Computed values

monoclinic ordered W0.5Mo0.5O3 (P2_1, No. 4) by PET-MAD-S 1.6 (machine-learned potential) → volume of the conventional unit cell (16 atoms) 219.3 Å³, volume per atom 13.71 Å³
C15 NbCr2 by vdW-DF2 → unit cell volume (24 atoms) 352.3 Å³
cubic perovskite CaSnO3 by DFT (LDA) → cell volume V 63.21 Å³, number of atoms in the cell 5
ScPt5P (P4/mmm) by HISS → conventional cell volume (7 atoms) 106.8 Å³
hexagonal WN (P6_3mc, No. 186) by DFT (r2SCAN) → cell volume V (4 atoms) 46.73 Å³
orthorhombic Cs4CdHgBr2 (Amm2, No. 38) by BEEF-vdW → unit cell volume (16 atoms) 900.1 Å³
tetragonal RbLiZnO2 (I-4m2, No. 119) by DFT (r2SCAN) → volume of the conventional unit cell 139.9 Å³, number of formula units Z 2
monoclinic CoAuNi2Si4 (Pm, No. 6) by DFT (r2SCAN) → conventional cell volume (8 atoms) 103.6 Å³
Au8Zn3 (C2/m) by PET-OMat-S (machine-learned potential) → volume of the unit cell 376.4 Å³, number of atoms in the cell 22, volume per atom 17.11 Å³
tetragonal MoAu3 (I4/mmm, No. 139) by DFT (r2SCAN) → unit cell volume (Z = 2) 139.3 Å³
Ti6Ga2O (P-3m1) by r2SCAN+D3(BJ) → unit cell volume (9 atoms) 129.5 Å³
tetragonal Sr2GeO4 (I4/mmm, No. 139) by rigid-ion Morse (force field) → volume of the conventional unit cell 184.0 Å³, number of atoms in the cell 14